PBEsol, harmonic run on barium lanthanum platinum oxide BaLa2PtO5 (P4/mbm, tetragonal), element: Ba finished: Ba RMS thermal displacement per Cartesian direction at 298 K from PBEsol = 0.105 Å